DFT results

| Formula | Space group | Functional | Result |
|---|---|---|---|
| Ge2SnTiO6 | Fm-3m | MACE-MPA-0 (machine-learned potential) | volume of the unit cell (40 atoms) 498.6 Å³ |
| ScAuAg | I4mm | r²SCAN | conventional cell volume 110.4 Å³; number of formula units Z 2 |
| MgPbSn4Se6 | P2/m | vdW-DF2 | volume of the conventional unit cell (Z = 1) 362.0 Å³ |
| PrCo(CN)6 | P63/mmc | r²SCAN | unit cell volume 668.1 Å³; number of formula units Z 2 |